Simulation summary

Br4CaLu2Te2 in C2/m, start: r²SCAN; GW (G0W0@r²SCAN); calculated band gap 3.48 eV
HSeY in P-6m2; PBE0@PBE; calculated band gap 2.90 eV
In2PAs in P3m1, (11-20) surface, 6.3 Å film; DFT-PBEsol; calculated band gap 1.08 eV
AlCu2GaSe4 in P-42c; DFT-HSE06; calculated band gap 1.64 eV; vs lab value: CuAl0.5Ga0.5Se2 (alloy): band gap 2.21 eV (single crystal, 10 K, from A exciton series, wavelength-modulated reflectivity)
Mg2O3Zn in I4/mmm, +2.25% biaxial strain in the (001) plane, other dimensions held; HSE06@PBE; calculated band gap 4.09 eV
B1 baria; HSE06@PBE; calculated band gap 3.27 eV; vs lab value: band gap 4.0 eV (rocksalt)
alpha-manganous sulfide in Fm-3m; r²SCAN+rVV10; calculated band gap 1.65 eV
LaBiF6 in Pm; DFT-HSE06; calculated band gap 6.52 eV